DFT results

Q: What does r²SCAN+SOC give for hole carriers in Cu3Au-type ZrPt3 (remark: The undoped crystal's own electrons and holes change the coefficient by 10 μV/K or more up to 10²⁰ per cm³ at 300 K, up to 10²⁰ at 600 K and up to 10²⁰ at 900 K, and the second set's often at heavier doping and lower temperature too. Those values, of which some even have their sign reversed, hang on the overlap, and on giving electrons and holes the same relaxation time. HSE06 gives these bands no gap)?
A: The Seebeck coefficient at 600 K (doping 1e+18 per cm³) is -20 μV/K, the Seebeck coefficient at 600 K (doping 1e+19 per cm³) is -20 μV/K, the Seebeck coefficient at 600 K (doping 1e+20 per cm³) is -17 μV/K and the Seebeck coefficient at 600 K (doping 1e+21 per cm³) is 5 μV/K.

Q: What does r²SCAN give for CaMgZnGa (space group F-43m)?
A: The wavelength (dip in reflectance) is 390 nm and the reflectance (dip in reflectance) is 49 %.